DFT results

Within PET-MAD-S 1.6 (machine-learned potential), bismuth dioxide (C2/c, #15) is found to have a conventional cell volume (24 atoms) of 341.9 Å³ and a volume per atom of 14.24 Å³.
Within vdW-DF, InBrF (C2/m, #12) is found to have a conventional cell volume (12 atoms) of 334.6 Å³ and a volume per atom of 27.88 Å³.
marcasite-type nickel diantimonide was studied in MACE-MPA-0 (machine-learned potential), where its conventional cell volume equals 129.7 Å³ and its number of atoms in the cell equals 6.
Within WC, Ga5P2As3 (I-4m2, #119) is found to have a conventional cell volume of 440.7 Å³ and a number of formula units Z of 2.
Ta3TiMn8W4 (Pm-3m, #221) was studied in PET-OMat-S (machine-learned potential), where its conventional cell volume (16 atoms) equals 219.4 Å³ and its volume per atom equals 13.71 Å³.
Within DFT-PBEsol, D03 Fe3Ga is found to have a conventional cell volume (Z = 4) of 182.1 Å³.
Within MS0, K2TlPO4 (I-42m, #121) is found to have a conventional cell volume (Z = 2) of 288.7 Å³.
RaCuCmSe3 (Cmcm) was studied in r²SCAN+rVV10, where its conventional cell volume equals 649.9 Å³ and its number of atoms in the cell equals 24.
YInN2 (P4/mmm, #123) was studied in DFT (r2SCAN), where its conventional cell volume (4 atoms) equals 55.14 Å³.
Within SevenNet-0 (machine-learned potential), alumina (R-3, #148) is found to have a conventional cell volume (hexagonal axes, Z = 6) of 275.2 Å³.
Within PET-MAD-S 1.6 (machine-learned potential), AgInAt4 (I-4, #82) is found to have a conventional cell volume of 509.9 Å³ and a number of formula units Z of 2.
Within SevenNet-0 (machine-learned potential), MgCdCaO3 (C2/m, #12) is found to have a conventional cell volume (Z = 4) of 353.0 Å³ and a volume per atom of 14.71 Å³.
C12H6Se6 (C2/c, #15) was studied in PET-OMat-S+D3(BJ) (machine-learned potential) (remark: doubtful: it relaxed to a cell whose proportions differ from the given one's by over 8%), where its conventional cell volume equals 1411 Å³, its number of atoms in the cell equals 96 and its volume per atom equals 14.70 Å³.
Within DFT (r2SCAN), ordered Li4Sn0.5Si0.5 (P4/m, #83) is found to have a conventional cell volume (10 atoms) of 168.0 Å³.
Within DFT (r2SCAN), cesium sodium bismuth chloride (Fm-3m, #225) is found to have a conventional cell volume of 1284 Å³, a number of formula units Z of 4 and a volume per atom of 32.10 Å³.
Within DFT (LDA), rutile GeO2 (P42/mnm) is found to have a conventional cell volume of 55.40 Å³ and a number of atoms in the cell of 6.
Within DFT-PBEsol, MgLuCu2 (P4/mmm, #123) is found to have a conventional cell volume of 67.96 Å³ and a number of atoms in the cell of 4.
Co2Ni2PtCuAl6 (Pmm2, #25) was studied in PET-OMat-S (machine-learned potential), where its conventional cell volume (12 atoms) equals 151.2 Å³ and its volume per atom equals 12.60 Å³.
Ga2GeSe (I-42d, #122) was studied in PBEsol+D3(BJ), where its conventional cell volume equals 371.1 Å³ and its number of formula units Z equals 4.
Ni6CuAg2In3 (P-6m2, #187) was studied in DFT (r2SCAN), where its conventional cell volume equals 189.0 Å³ and its number of atoms in the cell equals 12.
LaPdGa3 (I-4m2, #119) was studied in r²SCAN+rVV10, where its conventional cell volume equals 194.2 Å³ and its number of formula units Z equals 2.
BiAuTe2 (Pnma) was studied in r²SCAN+rVV10, where its conventional cell volume (16 atoms) equals 513.1 Å³.
Within r²SCAN+rVV10, Pd5Cl14 (C2/m, #12) is found to have a conventional cell volume (Z = 2) of 870.6 Å³.
Hg3AsS4Cl (P63mc, #186) was studied in hybrid DFT (HSE06), where its conventional cell volume equals 476.6 Å³ and its number of atoms in the cell equals 18.
Within MACE-MPA-0 (machine-learned potential), BaPt2Zn4 (P42/mnm, #136) is found to have a conventional cell volume (Z = 2) of 268.3 Å³.
Within DFT (r2SCAN), AgScS2 (P-4m2) is found to have a conventional cell volume of 96.43 Å³ and a number of atoms in the cell of 4.
EuPt5 (P6/mmm, #191) was studied in PET-OMat-S (machine-learned potential), where its conventional cell volume (6 atoms) equals 112.9 Å³.
Ga3AsN2 (Cmc21, #36) was studied in DFT (r2SCAN), where its conventional cell volume (Z = 4) equals 344.9 Å³.
Ca2AlTaO6 (Fm-3m, #225) was studied in GAM, where its conventional cell volume (40 atoms) equals 464.6 Å³ and its volume per atom equals 11.62 Å³.
KF2 (R-3m, #166) was studied in MACE-MPA-0+D3(BJ) (machine-learned potential), where its conventional cell volume (hexagonal axes, Z = 6) equals 400.9 Å³.
FePaF6 (Immm) was studied in r²SCAN+U, where its conventional cell volume (Z = 2) equals 310.9 Å³.
Within DFT-PBEsol, MgZrIrIn (F-43m, #216) is found to have a conventional cell volume of 282.0 Å³ and a number of formula units Z of 4.